First-principles data

At the r2SCAN+rVV10 level, In2RuI8 (C2/m) shows an energy above hull (E_hull) of 48 meV per atom, a cohesive energy of the solid of 2.58 eV per atom, a density of 5.21 g/cm³ and a spin-orbit-corrected formation energy per atom of -0.422 eV per atom.

In the lab, FeP2 (Pnnm) shows a density of 5.12 g/cm³ (X-ray). At the r²SCAN level, marcasite-type FeP2 (Pnnm) shows an energy above hull (E_hull) of 0.0 meV per atom, a cohesive energy of the solid of 4.25 eV per atom and a density of 5.19 g/cm³.

According to r2SCAN+U, K3NpCl7 (Cm) has an energy above hull (E_hull) of 29 meV per atom and a density of 2.81 g/cm³.

At the r²SCAN level, cubic CsMoF₇ (Pa3̄, no. 205) shows an energy above hull (E_hull) of 0.0 meV per atom, a cohesive energy of the solid of 4.24 eV per atom and a density of 4.03 g/cm³.

According to r2SCAN+U+rVV10, trigonal RbNiRhBr₆ (P312, no. 149) has an energy above hull (E_hull) of 52 meV per atom and a density of 4.31 g/cm³.

Experimentally, CuF2·2H2O (C2/m) has a density of 2.934 g/cm³. According to r2SCAN+rVV10, monoclinic CuF₂·2H₂O (C2/m, no. 12) has an energy above hull (E_hull) of 0.0 meV per atom, a cohesive energy of the solid of 3.68 eV per atom and a density of 3.15 g/cm³.

At the r2SCAN+U+rVV10 level, triclinic CsSrCo₂Br₈ (P1̄, no. 2) shows an energy above hull (E_hull) of 96 meV per atom and a density of 4.02 g/cm³.

According to r2SCAN+rVV10, cubic BaCaAgBi (F4̄3m, no. 216) has an energy above hull (E_hull) of 130 meV per atom, a cohesive energy of the solid of 3.23 eV per atom, a density of 6.41 g/cm³ and a spin-orbit-corrected formation energy per atom of -0.682 eV per atom.

When MgS (Fm-3m) is measured, the cohesive energy is 185 kcal/mol (298 K) and the density is 2.68 g/cm³ (pycnometry). According to r²SCAN, hexagonal MgS (P6₃mc, no. 186) has an energy above hull (E_hull) of 29 meV per atom, a cohesive energy of the solid of 3.98 eV per atom and a density of 2.06 g/cm³.

According to r2SCAN+rVV10, monoclinic LiBaInBr₄ (P2₁/m, no. 11) has an energy above hull (E_hull) of 58 meV per atom, a cohesive energy of the solid of 3.52 eV per atom and a density of 4.41 g/cm³.

According to r²SCAN, monoclinic La₂ZnS₄ (P2₁/m, no. 11) has an energy above hull (E_hull) of 83 meV per atom, a cohesive energy of the solid of 5.02 eV per atom and a density of 4.71 g/cm³.

According to r2SCAN+rVV10, SrMnGe (P4/nmm) has an energy above hull (E_hull) of 0.0 meV per atom, a cohesive energy of the solid of 3.74 eV per atom and a density of 5.02 g/cm³.

When YFeO3 (perovskite, Pnma) is measured, the density is 5.667 g/cm³ (from unit-cell volume). According to r2SCAN+U, hexagonal YFeO₃ (P6₃/mmc, no. 194) has an energy above hull (E_hull) of 43 meV per atom and a density of 5.07 g/cm³.

At the r²SCAN level, monoclinic CsZrBS₄ (P2₁/m, no. 11) shows an energy above hull (E_hull) of 29 meV per atom, a cohesive energy of the solid of 4.82 eV per atom and a density of 3.69 g/cm³.

At the r²SCAN level, orthorhombic Li₂MnH₅ (Pmn2₁, no. 31) shows an energy above hull (E_hull) of 43 meV per atom, a cohesive energy of the solid of 2.47 eV per atom and a density of 2.25 g/cm³.

At the r2SCAN+rVV10 level, IrSbXeF12 (Cc) shows an energy above hull (E_hull) of 39 meV per atom, a cohesive energy of the solid of 3.19 eV per atom, a density of 4.83 g/cm³ and a spin-orbit-corrected formation energy per atom of -1.797 eV per atom.

According to r2SCAN+rVV10, monoclinic C₁₁H₁₇Cl₃O₄ (P2₁, no. 4) has an energy above hull (E_hull) of 195 meV per atom, a cohesive energy of the solid of 4.36 eV per atom and a density of 1.58 g/cm³.

According to r2SCAN+rVV10, C17H18O5 (C2) has an energy above hull (E_hull) of 192 meV per atom, a cohesive energy of the solid of 4.96 eV per atom and a density of 1.41 g/cm³.

At the r2SCAN+rVV10 level, monoclinic RbP₂Po (P2₁/m, no. 11) shows an energy above hull (E_hull) of 7 meV per atom, a cohesive energy of the solid of 3.06 eV per atom, a density of 4.76 g/cm³ and a spin-orbit-corrected formation energy per atom of -0.449 eV per atom.

At the r2SCAN+rVV10 level, orthorhombic YBi₃O₄Cl₄ (Pmm2, no. 25) shows an energy above hull (E_hull) of 1 meV per atom, a cohesive energy of the solid of 4.40 eV per atom, a density of 6.98 g/cm³ and a spin-orbit-corrected formation energy per atom of -1.897 eV per atom.

At the r²SCAN level, trigonal YAcWO₆ (P312, no. 149) shows an energy above hull (E_hull) of 79 meV per atom, a cohesive energy of the solid of 6.85 eV per atom, a density of 7.11 g/cm³ and a spin-orbit-corrected formation energy per atom of -3.210 eV per atom.

According to r2SCAN+rVV10, monoclinic CaGe₂Br₆ (C2/m, no. 12) has an energy above hull (E_hull) of 12 meV per atom, a cohesive energy of the solid of 3.27 eV per atom and a density of 4.07 g/cm³.

According to r²SCAN, rhombohedral Rb₂RhTe₃O₁₂ (R3̄m, no. 166) has an energy above hull (E_hull) of 0.0 meV per atom, a cohesive energy of the solid of 3.92 eV per atom, a density of 5.45 g/cm³ and a spin-orbit-corrected formation energy per atom of -1.249 eV per atom.

According to r2SCAN+rVV10, monoclinic Ag₃SbI₂Cl₆ (C2/m, no. 12) has an energy above hull (E_hull) of 53 meV per atom, a cohesive energy of the solid of 2.57 eV per atom, a density of 4.67 g/cm³ and a spin-orbit-corrected formation energy per atom of -0.642 eV per atom.